{"compound": "O9P2Sr2Ti", "space_group": "Cc", "system": "Ho(Sr), site 4a at 0 0.38 0.5", "method": "HSE06", "remark": "further charges may be stable; 4f levels left out", "(0/+1) CTL above the VBM [eV]": 3.60, "(0/+1) CTL below the CBM [eV]": 0.93}
{"compound": "α-cesium chloride", "method": "r²SCAN+rVV10", "Cs root mean square displacement (1D RMSD) at 298 K [Å]": 0.147, "Cl root mean square displacement (1D RMSD) at 298 K [Å]": 0.145}
{"compound": "CuIrLiRhSn2Zr2", "space_group": "P-4m2", "method": "r²SCAN+rVV10", "ΔHf [eV per atom]": -0.7}
{"compound": "AgHf2MgPd2Zr2", "space_group": "P4mm", "system": "3 + 3 superlattice", "method": "r²SCAN", "DOS within ~0.4 eV of EF [states/eV per atom]": 0.511}